According to r2SCAN+rVV10, amorphous Hf74Si18Mg8 oxide (remark: a learned potential made the glass) has a vibrational entropy (300 K) of 2.30 k_B per atom and a ZPE of 74.5 meV/atom.
According to r2SCAN+rVV10, amorphous In43Ga40Zn17 oxide (remark: a learned potential made the glass) has a vibrational entropy (300 K) of 2.59 k_B per atom and a ZPE of 64.0 meV/atom.
According to r2SCAN+rVV10, glassy HfYSiOxNy (Hf:Y:Si = 50:39:11, O:N = 87:13) (remark: a learned potential made the glass) has a vibrational entropy (300 K) of 2.43 k_B per atom and a ZPE of 68.7 meV/atom.
According to r2SCAN+rVV10, amorphous Hf56Nb44 oxide (remark: a learned potential made the glass) has a vibrational entropy (300 K) of 2.39 k_B per atom and a ZPE of 69.9 meV/atom.
At the DFT-r2SCAN level, melt-quenched amorphous Fe₀.₈₂Zr₀.₀₅P₀.₁₃ (remark: a learned potential made the glass) shows a vibrational entropy (300 K) of 3.49 k_B per atom and a ZPE of 38.4 meV/atom.
At the r2SCAN+rVV10 level, amorphous Sn57Ga33Zn10 oxide (remark: a learned potential made the glass) shows a vibrational entropy (300 K) of 2.35 k_B per atom and a ZPE of 69.0 meV/atom.
According to DFT-r2SCAN, melt-quenched amorphous W₀.₈La₀.₂ (remark: a learned potential made the glass; the alloy has partly unmixed) has a vibrational entropy (300 K) of 5.04 k_B per atom and a ZPE of 22.3 meV/atom.
At the DFT-r2SCAN level, amorphous Co63Zr14Y12Fe11 (remark: a learned potential made the glass) shows a vibrational entropy (300 K) of 4.07 k_B per atom and a ZPE of 31.0 meV/atom.
According to r2SCAN+rVV10, glassy Ge₀.₂₅Se₀.₇S₀.₀₅ (remark: a learned potential made the glass) has a vibrational entropy (300 K) of 4.81 k_B per atom and a ZPE of 29.2 meV/atom.
At the r2SCAN+rVV10 level, glassy Al₀.₄₁B₀.₃₂Si₀.₂Zn₀.₀₇O₁.₅₆₅ (remark: a learned potential made the glass) shows a vibrational entropy (300 K) of 1.67 k_B per atom and a ZPE of 105 meV/atom.
At the r2SCAN+rVV10 level, glassy In₀.₇₄Hf₀.₂₁Sn₀.₀₅O₁.₆₃ (remark: a learned potential made the glass) shows a vibrational entropy (300 K) of 2.67 k_B per atom and a ZPE of 61.6 meV/atom.
At the DFT-r2SCAN level, amorphous Mo49Si29Al22 (remark: a learned potential made the glass) shows a vibrational entropy (300 K) of 3.13 k_B per atom and a ZPE of 45.1 meV/atom.
At the r2SCAN+rVV10 level, glassy Sb₀.₄₅Se₀.₅₅ (remark: a learned potential made the glass) shows a vibrational entropy (300 K) of 5.50 k_B per atom and a ZPE of 21.2 meV/atom.
At the r2SCAN+rVV10 level, glassy Si₀.₅₉P₀.₂₇Al₀.₁₄O₂.₀₆₅ (remark: a learned potential made the glass) shows a vibrational entropy (300 K) of 1.73 k_B per atom and a ZPE of 104 meV/atom.
According to r2SCAN+rVV10, amorphous Ge35Sb25S40 (remark: a learned potential made the glass) has a vibrational entropy (300 K) of 4.34 k_B per atom and a ZPE of 32.7 meV/atom.
At the r2SCAN+rVV10 level, glassy Ta₀.₉₃Ti₀.₀₇O₂.₄₆₅ (remark: a learned potential made the glass) shows a vibrational entropy (300 K) of 2.43 k_B per atom and a ZPE of 72.1 meV/atom.